Computed values

B4AsP3 (P63mc)
functional: DFT (PBEsol)
unit cell volume: 192.5 Å³
number of atoms in the cell: 16

tetragonal PbCd$_4$SeTe$_4$ (I4/mmm, tetragonal)
functional: rev-vdW-DF2
unit-cell volume (20 atoms): 582.0 Å³

cubic ScHfCu$_4$ (F$\bar{4}$3m, cubic)
functional: DFT (r2SCAN)
unit cell volume: 351.6 Å³
number of formula units Z: 4

hexagonal HfZrCSb (P6$_3$mc, hexagonal)
functional: BEEF-vdW
unit cell volume: 142.4 Å³
number of formula units Z: 2

hexagonal BaPt$_3$In$_2$ (P6/mmm, hexagonal)
functional: DFT (r2SCAN)
volume of the unit cell: 130.3 Å³
number of formula units Z: 1
volume per atom: 21.71 Å³

trigonal CaLaPt$_2$As$_2$ (P$\bar{3}$m1, trigonal)
functional: SevenNet-0 (machine-learned potential)
volume of the unit cell: 133.8 Å³
number of formula units Z: 1

ZrTi3Ta4Si4 (I4mm)
functional: DFT (PBEsol)
unit-cell volume: 399.0 Å³
number of formula units Z: 2
volume per atom: 16.63 Å³

1T-TiTe2 (P-3m1)
functional: DFT (LDA)
unit cell volume: 73.02 Å³
number of formula units Z: 1

monoclinic NaAgAl$_2$O$_4$ (Pc, monoclinic)
functional: r²SCAN+rVV10
cell volume: 198.4 Å³
number of formula units Z: 2

CuSbS2 (Pnma)
functional: DFT (PBEsol)
volume of the conventional unit cell: 319.9 Å³
number of atoms in the cell: 16

orthorhombic ordered Sn$_{0.75}$Si$_{0.25}$O$_2$ (Cmmm, orthorhombic)
functional: r²SCAN+D3(BJ)
unit-cell volume: 260.0 Å³
number of atoms in the cell: 24

monoclinic SnSTe (P2$_1$/m, monoclinic)
functional: PBE+D3(BJ)
unit cell volume (Z = 2): 159.1 Å³
volume per atom: 26.52 Å³

monoclinic InHfSbS$_5$ (P2$_1$/m, monoclinic)
functional: DFT (r2SCAN)
unit-cell volume: 1581 Å³
number of atoms in the cell: 64

trigonal AuPdSn$_2$ (P$\bar{3}$m1, trigonal)
functional: PET-OMat-S (machine-learned potential)
cell volume: 88.63 Å³
number of atoms in the cell: 4

rhombohedral HgGeSb$_2$ (R$\bar{3}$m, rhombohedral)
functional: PET-OMat-S (machine-learned potential)
unit cell volume (hexagonal axes, 12 atoms): 313.2 Å³

tetragonal CsNaOsO$_4$ (I$\bar{4}$, tetragonal)
functional: PET-OMat-S (machine-learned potential)
cell volume (Z = 2): 343.8 Å³